Calculations on ZrSiS4 (space group P-1) with r2SCAN+rVV10 yield a cell volume V of 268.8 Å³ and a number of atoms in the cell of 12.

With r2SCAN+rVV10, we obtain for cubic ScPd (space group Pm3̄m, No. 221) a unit cell volume of 35.34 Å³ and a number of atoms in the cell of 2.

Calculations on monoclinic MoAs₂S (space group C2/m, No. 12) with r2SCAN yield a conventional cell volume (Z = 4) of 321.9 Å³.

Calculations on orthorhombic Ba₂MgAs₂ (space group Ibam, No. 72) with PBE yield a cell volume V of 649.4 Å³ and a number of atoms in the cell of 20.

Calculations on CoNi2Ga (space group P4/mmm) with PBEsol yield a cell volume V of 44.07 Å³ and a number of formula units Z of 1.

With r2SCAN, we obtain for orthorhombic ordered InAs₀.₂₅Sb₀.₇₅ (space group Pmm2, No. 25) a conventional cell volume (8 atoms) of 268.0 Å³ and a volume per atom of 33.49 Å³.

With PBEsol, we obtain for monoclinic Ga₃AlSbAs₃ (space group Pm, No. 6) a cell volume V of 193.1 Å³ and a number of formula units Z of 1.

Calculations on rhombohedral HgIn₄Sb₄Se (space group R3m, No. 160) with HISS yield a conventional cell volume (hexagonal axes, Z = 3) of 1001 Å³.